{"formula": "Li2Mg2TlGaO6", "sg": "C2", "xc": "PBEsol", "lowest optical phonon at the zone centre (negative if imaginary) [cm⁻¹]": 124.8, "mean electronic relative permittivity": 4.462, "long-wavelength refractive index (mean over directions)": 2.112}
{"formula": "La2ZnAl3", "sg": "R-3m", "case": "on the lattice of Sc2ZnAl3", "xc": "r²SCAN", "lowest optical phonon at the zone centre (negative if imaginary) [cm⁻¹]": 132.5}
{"formula": "In3Ga5P8", "sg": "No. 160", "xc": "PBEsol", "lowest optical phonon at the zone centre (negative if imaginary) [cm⁻¹]": 32.90, "mean lattice thermal conductivity at 300 K [W/(m K)]": 31.86, "lattice thermal conductivity across the c axis at 300 K [W/(m K)]": 36.51, "lattice thermal conductivity along the c axis at 300 K [W/(m K)]": 22.55, "mean lattice thermal conductivity at 300 K with a single isotope of each element [W/(m K)]": 32.97}
{"formula": "CsCl-type CoSi", "sg": "Pm-3m", "case": "+1% uniaxial strain along [001]", "xc": "LDA", "lowest optical phonon at the zone centre (negative if imaginary) [cm⁻¹]": 281.9}
{"formula": "ScHf2B6", "sg": "No. 191", "xc": "PBEsol", "lowest optical phonon at the zone centre (negative if imaginary) [cm⁻¹]": 179.4, "resistivity from phonons at 300 K (in the basal plane) [μΩ cm]": 5.348, "resistivity from phonons at 300 K (along c) [μΩ cm]": 6.625, "electron-phonon coupling constant λ": 0.189, "electrons' mean free path at 300 K [nm]": 25.86}
{"formula": "Sr5Mg4Zn", "sg": "No. 123", "xc": "PBEsol", "lowest optical phonon at the zone centre (negative if imaginary) [cm⁻¹]": 41.65}
{"formula": "ScCuSi", "sg": "No. 194", "xc": "PET-MAD-S 1.6 (machine-learned potential)", "lowest optical phonon at the zone centre (negative if imaginary) [cm⁻¹]": -118.0}
{"formula": "BaBeSiO4", "sg": "No. 8", "xc": "r²SCAN", "lowest optical phonon at the zone centre (negative if imaginary) [cm⁻¹]": 59.52, "mean electronic relative permittivity": 2.824, "long-wavelength refractive index (mean over directions)": 1.680}
{"formula": "LaCo2Ga2", "sg": "No. 139", "xc": "PBEsol", "lowest optical phonon at the zone centre (negative if imaginary) [cm⁻¹]": 101.2}
{"formula": "Mg2ZnPb3Se3Te3", "sg": "Cm", "case": "on the lattice of Mg2ZnCd3Se3Te3", "xc": "HSE06", "lowest optical phonon at the zone centre (negative if imaginary) [cm⁻¹]": 30.00}
{"formula": "Li2PtO3", "sg": "No. 12", "case": "pressurized to 10 GPa", "xc": "r2SCAN+D3(BJ)", "lowest optical phonon at the zone centre (negative if imaginary) [cm⁻¹]": 166.7, "mean electronic relative permittivity": 5.100, "long-wavelength refractive index (mean over directions)": 2.258}
{"formula": "A15 V3Pt", "sg": "Pm-3n", "xc": "MACE-MPA-0 (machine-learned potential)", "lowest optical phonon at the zone centre (negative if imaginary) [cm⁻¹]": 75.80}
{"formula": "ZrTi2CuN", "sg": "No. 123", "xc": "LDA", "lowest optical phonon at the zone centre (negative if imaginary) [cm⁻¹]": 110.1}
{"formula": "Ti3WRu4", "sg": "P4/mmm", "xc": "PBEsol", "lowest optical phonon at the zone centre (negative if imaginary) [cm⁻¹]": 79.15}
{"formula": "cubic CaZrF6", "sg": "No. 225", "xc": "LDA", "lowest optical phonon at the zone centre (negative if imaginary) [cm⁻¹]": 18.57, "mean electronic relative permittivity": 2.020, "long-wavelength refractive index (mean over directions)": 1.421, "birefringence (extraordinary less ordinary index)": 0.000}
{"formula": "Cd2OS", "sg": "No. 156", "case": "pressurized to 1.5 GPa", "xc": "r²SCAN", "lowest optical phonon at the zone centre (negative if imaginary) [cm⁻¹]": 38.68}